At the PBEsol level, Hf3Pd [Pm-3n] shows a conventional cell volume (Z = 2) of 153.2 Å³ and a volume per atom of 19.15 Å³.

According to vdW-DF-cx, Ca2Ga2Se2S3 [P-3m1] has a unit-cell volume (Z = 1) of 215.4 Å³.

According to r2SCAN+U+rVV10, Mn3In2Br8 [C2/m] has a cell volume V of 814.8 Å³ and a number of formula units Z of 2.

At the r2SCAN level, Sr2CaPt [Pnma] shows a cell volume of 566.6 Å³ and a number of formula units Z of 4.

At the PET-OMat-S (machine-learned potential) level, wurtzite BeS [P63mc] shows a unit cell volume (Z = 2) of 58.13 Å³.

At the r2SCAN+SOC level, Mg3Hg2SSe4 [R3m] shows a cell volume V (hexagonal axes) of 801.4 Å³ and a number of formula units Z of 3.

According to LDA, Pb4HgSe2Te3 [R3m] has a unit cell volume (hexagonal axes, 30 atoms) of 867.0 Å³.

At the r2SCAN+rVV10 level, PtIn2GeS5 [P4/mmm] shows a volume of the unit cell of 181.0 Å³ and a number of atoms in the cell of 9.

At the PET-OMat-S (machine-learned potential) level, Sc2Ru3Pd3C2 [P-4m2] shows a cell volume of 140.5 Å³ and a number of atoms in the cell of 10.

According to rVV10, Bi2Br4ICl [Cm] has a cell volume V of 582.1 Å³ and a number of formula units Z of 2.

According to r2SCAN, In2AlPAs2 [I-4m2] has a unit-cell volume of 306.8 Å³ and a number of atoms in the cell of 12.

According to r2SCAN, ScZrSe2 [Imm2] has a unit cell volume (8 atoms) of 162.9 Å³ and a volume per atom of 20.36 Å³.

At the LDA level, ordered Si0.5Ge0.5 [Pmma] shows a cell volume V of 82.45 Å³, a number of atoms in the cell of 4 and a volume per atom of 20.61 Å³.

According to HSE06, Zn2Sn2P3Sb [C2] has a conventional cell volume of 396.2 Å³ and a number of formula units Z of 2.

According to PBEsol, Ti6AlSb [Pm-3] has a unit cell volume (Z = 1) of 133.4 Å³.

According to r2SCAN, Cs2PtH4 [I4/mmm] has a unit cell volume (Z = 2) of 339.7 Å³.